Simulation summary

r2SCAN meta-GGA gives Sr2RhPtZn (Imm2) a states at Fermi level with spin-orbit coupling of 0.36 per eV per atom.
r2SCAN meta-GGA gives Ag₆Au₅Pd (C2/m, No. 12) a states at Fermi level with spin-orbit coupling of 0.27 per eV per atom.